Simulation summary

When Sc2MoO6 (No. 150) is calculated with G0W0@r2SCAN, before the exciton, the computed fundamental gap from G0W0 without electron–hole interaction is 3.83 eV.